Simulation summary

At the SevenNet-l3i5 (machine-learned potential) level, a neutral Pt-on-vanadium antisite defect ($\mathrm{Pt_{V}}$) in hexagonal V$_{2}$FePt$_{6}$ [P-62m] (27-atom host supercell, chemical potentials taken from the elemental phases) (remark: not the ground state) shows a formation energy of 1.40 eV.

At the SOGGA level, neutral interstitial Pt ($\mathrm{Pt_{i}}$) in monoclinic Ba$_{2}$Pt$_{6}$SnGe [C2/m] (30-atom host supercell, chemical potentials taken from the elemental phases) (remark: doubtful: it includes the strain energy of another functional's geometry) shows a formation energy of 0.29 eV.

At the SCAN+rVV10 level, a neutral Ge-on-Ti antisite defect (GeTi) in tetragonal HfTiGe [P4/nmm] (24-atom host supercell, chemical potentials taken from the elemental phases) (remark: doubtful: it includes the strain energy of another functional's geometry) shows a formation energy of 0.20 eV.

At the optPBE-vdW level, a neutral Cu-site vacancy (VCu) (site 1 of 3) in tetragonal Cu$_{5}$S$_{4}$ [I-42m] (Cu-rich case, periodic cell with 36 atoms) (remark: doubtful: it includes the strain energy of another functional's geometry) shows a formation energy of -0.29 eV.

According to r2SCAN+rVV10, a neutral Mn-on-V antisite in V2MnBr6 [C2/m] (27-atom cell, from the pure elements) (remark: not the ground state) has a formation energy of 0.10 eV.

According to DFT-r2SCAN, a neutral Ta vacancy in Ta2RuSi2 [C2/m] (30-atom cell, from the pure elements) has a formation energy of 2.63 eV.

According to r2SCAN+SOC, a neutral La-site vacancy (VLa) (site 4 of 4) in tetragonal MgLa$_{9}$Sn$_{2}$ [P4/mmm] (24-atom host supercell, chemical potentials taken from the elemental phases) (remark: doubtful: it includes the strain energy of another functional's geometry) has a formation energy of 1.22 eV.

According to DFT-r2SCAN, a neutral Se-site vacancy (VSe) in orthorhombic CuGa$_{2}$O(SeO$_{3}$)$_{3}$ [Pmna] (4h site at (0, 0.05, 0.62), Se-rich conditions) has a formation energy of 4.33 eV.

At the PET-OMat-S (machine-learned potential) level, a neutral interstitial H atom ($\mathrm{H_{i}}$) in monoclinic Rb$_{2}$Ba$_{3}$Cu$_{2}$Sb$_{2}$S$_{10}$ [C2/m] (38-atom host supercell, chemical potentials taken from the elemental phases) shows a formation energy of 0.40 eV.

According to DFT-r2SCAN, a neutral Cs-site vacancy (VCs) in orthorhombic Cs$_{2}$ZnS$_{2}$ [Ibam] (30-atom host supercell, chemical potentials taken from the elemental phases) has a formation energy of 3.22 eV.

At the OFR2 level, neutral interstitial Ca ($\mathrm{Ca_{i}}$) in rhombohedral Ca$_{2}$Ir$_{3}$O$_{8}$ [R-3m] (26-atom host supercell, chemical potentials taken from the elemental phases) (remark: doubtful: it includes the strain energy of another functional's geometry) shows a formation energy of -2.67 eV.

According to DFT-PBEsol, a neutral W-site vacancy (VW) (site 3 of 8) in monoclinic W$_{11}$Mo$_{5}$ [Pm] (W-rich case, periodic cell with 32 atoms) (remark: doubtful) has a formation energy of 3.44 eV.

At the r2SCAN+rVV10 level, a neutral In vacancy in In2SbAs [P-4m2] (In-rich) shows a formation energy of 2.90 eV.

At the DFT-PBEsol level, a neutral Au-site vacancy (VAu) (12-fold site) in rhombohedral Au$_{3}$Al$_{2}$ [R-3m] (Au-rich case, periodic cell with 35 atoms) shows a formation energy of 0.93 eV.

At the DFT-r2SCAN level, a neutral Rh-site vacancy (VRh) in rhombohedral Ca$_{2}$Rh$_{3}$Zn [R-3m] (24-atom host supercell, chemical potentials taken from the elemental phases) shows a formation energy of 1.41 eV.

At the SCAN+rVV10 level, neutral interstitial As ($\mathrm{As_{i}}$) in orthorhombic Ba$_{2}$GaAsP [Pmmn] (30-atom host supercell, chemical potentials taken from the elemental phases) (remark: doubtful: it includes the strain energy of another functional's geometry) shows a formation energy of 0.33 eV.

According to r2SCAN+U, a neutral vanadium-site vacancy ($\mathrm{v_{V}}$) in orthorhombic MgVO$_{3}$ [Cmcm] (V-rich chemical potentials) has a formation energy of 6.70 eV.

At the r2SCAN+rVV10 level, a neutral Al-on-As antisite defect (AlAs) (next to 1 Al, 1 Ga and 2 In) in trigonal In$_{2}$GaAl$_{3}$As$_{6}$ [P31m] (36-atom host supercell, chemical potentials taken from the elemental phases) (remark: doubtful: it includes the strain energy of another functional's geometry) shows a formation energy of 2.94 eV.

At the rMS-RPBEl level, a neutral Se-site vacancy (VSe) (site 2 of 2) in rhombohedral Pd$_{3}$Se$_{4}$ [R-3m] (Pd-rich case, periodic cell with 28 atoms) (remark: doubtful: it includes the strain energy of another functional's geometry) shows a formation energy of 0.42 eV.

At the DFT-HSE06 level, a neutral Al-on-Au antisite in BaAuAl2Ge [I4mm] (25-atom cell, from the pure elements) (remark: doubtful: it includes the strain energy of another functional's geometry) shows a formation energy of 1.20 eV.

At the DFT-r2SCAN level, a neutral Mg-site vacancy (VMg) in geikielite (MgTiO$_{3}$) [R-3] (Mg-rich chemical potentials) shows a formation energy of 9.28 eV.

At the SevenNet-l3i5+D3(BJ) (machine-learned potential) level, a neutral Ge-site vacancy (VGe) (next to 4 Pt) in orthorhombic Ti$_{4}$Pt$_{3}$NiGe$_{4}$ [Amm2] (24-atom host supercell, chemical potentials taken from the elemental phases) shows a formation energy of 2.89 eV.

According to DFT-r2SCAN, a neutral O-site vacancy ($\mathrm{v_{O}}$) in cubic MgAlV$_{4}$O$_{8}$ [F-43m] (O-rich chemical potentials) has a formation energy of 5.77 eV.

At the PET-OMAD-S (machine-learned potential) level, a neutral Ru-site vacancy (VRu) (next to 6 Ru, 7 Si and 1 Ti) in monoclinic TiRu$_{6}$Si$_{5}$ [C2/m] (36-atom host supercell, chemical potentials taken from the elemental phases) shows a formation energy of 2.24 eV.